r2SCAN gives the (001) surface plane of Sr4CaO5 [I4/m] (Sr4CaO5 termination above Sr4CaO5) a surface energy of 0.63 J/m².

r2SCAN predicts that the (40-1) surface plane of La4Ir2Sn3Ge2 [C2/m] has a surface energy of 0.83 J/m².

BEEF-vdW gives the (110) surface plane of Sc5Cu4Al [P4/mmm] (9.1 Å film) (remark: doubtful: it includes the strain energy of another functional's geometry) a surface energy of 1.36 J/m².

r2SCAN predicts that the (321) surface plane of Fe2NiB [I-4] has a surface energy of 2.51 J/m².

r2SCAN predicts that the (100) surface plane of Rb13K4CuC18O18N18 [C2] has a surface energy of 0.51 J/m².

r2SCAN gives the (103) surface plane of V3Mn2Ru [P4/mmm] (V3Mn2Ru termination above V3Mn2Ru) a surface energy of 2.37 J/m².

r2SCAN predicts that the (100) surface plane of SrCo2GeN [Cmcm] (SrCo2GeN termination above SrCo2GeN) has a surface energy of 1.50 J/m².

PBEsol gives the (10-10) surface plane of BaZrO3 [R-3c] (5.1 Å film) a surface energy of 1.21 J/m².

r2SCAN gives the (101) surface of Sr2PO3N [Pnma] a surface energy of 0.98 J/m².

r2SCAN predicts that the (0001) surface plane of CsRb2YNb2O8 [P-3m1] (remark: may be polar) has a surface energy of 0.73 J/m².

r²SCAN+rVV10 predicts that the (11-20) surface of YZn2AlSe5 [R3m] has a surface energy of 0.59 J/m².

r2SCAN predicts that the (221) surface plane of Ni9Rh4In3 [P-43m] has a surface energy of 1.77 J/m².

r2SCAN predicts that the (102) surface of Mn5Ga12 [Amm2] has a surface energy of 0.99 J/m².

r²SCAN+rVV10 predicts that the (101) surface plane of Cd3SeS2 [Cc] has a surface energy of 0.54 J/m².

r2SCAN gives the (10-14) surface plane of Cs2GeTe3O12 [R-3m] a surface energy of 1.06 J/m².

r2SCAN predicts that the (20-1) surface plane of Fe8Co2Cu [C2/m] has a surface energy of 2.43 J/m².

r2SCAN gives the (01-12) surface plane of CaAl2C2 [P-3m1] a surface energy of 1.57 J/m².

r²SCAN+rVV10 gives the (0001) surface plane of Bi4GeTe7 [P-3m1] a surface energy of 0.16 J/m².

r2SCAN predicts that the (11-1) surface plane of LiCaLu31O46 [P1] (remark: may be polar) has a surface energy of 1.08 J/m².

r²SCAN+rVV10 predicts that the (101) surface plane of La3In4Ge [I4/mcm] has a surface energy of 1.05 J/m².

vdW-DF3-opt2 gives the (010) surface plane of PdNi2Ge2 [Pm] (12.9 Å film) (remark: doubtful: it includes the strain energy of another functional's geometry) a surface energy of 1.58 J/m².

r²SCAN+rVV10 predicts that the (100) surface plane of ZnBe2Te3 [Imm2] has a surface energy of 0.53 J/m².

r2SCAN gives the (110) surface plane of Ti2CrRh [P4/mmm] (Ti2CrRh termination above Ti2CrRh) a surface energy of 2.25 J/m².

r2SCAN predicts that the (20-1) surface of Ca2CuGe2 [C2/m] (ending in Ca over CaGe) has a surface energy of 0.67 J/m².

MACE-MPA-0 (machine-learned potential) gives the (100) surface plane of SrMgIn3 [I-4m2] (9.3 Å film) a surface energy of 0.58 J/m².

r²SCAN+rVV10 gives the (01-18) surface plane of CdZnTeSe [R3m] a surface energy of 0.46 J/m².

r2SCAN gives the (100) surface of LaFeGe3 [I4mm] a surface energy of 0.96 J/m².

r²SCAN+U predicts that the (31-1) surface of Sr2CrSbO6 [C2/m] has a surface energy of 1.49 J/m².

r2SCAN gives the (11-20) surface plane of benitoite-type BaZrSi3O9 a surface energy of 1.45 J/m².

r2SCAN predicts that the (01-15) surface of Pb4SeS3 [R-3m] (remark: perhaps lowered by a distortion) has a surface energy of 0.27 J/m².

r2SCAN gives the (152) surface plane of Mg2CdZn2Se5 [Imm2] a surface energy of 0.45 J/m².

r²SCAN+rVV10 predicts that the (001) surface plane of MgGa2SnAs4 [I-42m] has a surface energy of 0.92 J/m².